DFT results

crystal; symmetry; theory; result
tetragonal RhSi5C4; P-4m2; PBE; unit cell volume (Z = 1) 111.6 Å³
trigonal KYS2; P-3m1; PET-OMat-S (machine-learned potential); "volume of the unit cell (4 atoms) 106.3 Å³; volume per atom 26.56 Å³"
rhombohedral Co4Sb3As9; R3; PBE; "conventional cell volume (hexagonal axes) 917.3 Å³; number of formula units Z 3; volume per atom 19.11 Å³"
TaCo2Ag; P4/mmm; vdW-DF-cx; "unit-cell volume 53.01 Å³; number of formula units Z 1; volume per atom 13.25 Å³"
hexagonal CsLi2W3O9; P6/mmm; r2SCAN; unit cell volume (Z = 1) 192.4 Å³
tetragonal Ga2AlAs3; I-4m2; PET-MAD-S 1.6 (machine-learned potential); volume of the conventional unit cell (Z = 2) 274.3 Å³
β-brass (CuZn); Pm-3m; PET-OMat-S (machine-learned potential); cell volume (2 atoms) 25.92 Å³
γ-CuBr; F-43m; LDA; "volume of the conventional unit cell 170.6 Å³; number of atoms in the cell 8; volume per atom 21.32 Å³"
hexagonal LiBeP; P-6m2; PBEsol; unit cell volume (Z = 1) 36.35 Å³
monoclinic TlInTe; P21/c; r2SCAN+rVV10; "cell volume (Z = 4) 375.8 Å³; volume per atom 31.32 Å³"
rhombohedral YAl2CNO; R-3m; MACE-MPA-0 (machine-learned potential); "cell volume (hexagonal axes) 445.9 Å³; number of atoms in the cell 36"
YCo2As2; I4/mmm; SevenNet-l3i5 (machine-learned potential); "unit cell volume 160.7 Å³; number of formula units Z 2"
triclinic KCa2La2Fe2TiSbO12; P-1; r2SCAN; conventional cell volume (42 atoms) 575.4 Å³
InN; -; PET-OMATPES (a learned potential that was trained on r2SCAN), at its own relaxed structure and not DFT's; "cell volume V 62.60 Å³; number of formula units Z 2"
monoclinic VCrNbC3; C2; PBEsol; volume of the conventional unit cell (Z = 2) 113.5 Å³
cubic Laves phase LaMg2; -; optPBE-vdW; cell volume (24 atoms) 677.5 Å³